We ran GGA-PBE on an Al-for-Ge substitution (next to 1 Ge and 3 Si) in Ge3Si (space group P63mc, hexagonal) (under -1.6% of biaxial strain in the (0001) plane, 1 in 24) (remark: doubtful: it includes the strain energy of another functional's geometry) and found that its substitutional energy is 0.3 eV.
When the (100) surface of YZnAsO (space group P4/nmm) (5.9 Å film) is calculated with DFT-LDA, the surface ionization potential (IP) is 3.6 eV.